DFT results

## Th2SnPbS6 [P-1, triclinic], 2/2 superlattice
r2SCAN meta-GGA results
me*: 1.03 m0

## Ba5Al5Pb [P-6m2]
r2SCAN meta-GGA results
relative change in cell parameter a (%) for a relative volume change of 1%: 0.35
percentage change in lattice constant c for a volume change of 1%: 0.30